| crystal | space group | method | result |
|---|---|---|---|
| Na2CdZrS4 | P2/m, #10 | r2SCAN meta-GGA | formation energy per atom -1.45 eV atom⁻¹ |
| CuMg30ZnO32 | P4/mmm | r2SCAN meta-GGA | density of states effective mass for electrons 13 m_e; conduction-band effective DOS at 300 K 1.2e+21 cm^-3; separation between the lowest conduction band and the next one of the same spin 2.88 eV; hole effective mass m_h* 38 m_e; m*_DOS,h 7.9 m_e; VB effective density of states at 300 K 5.5e+20 cm^-3 |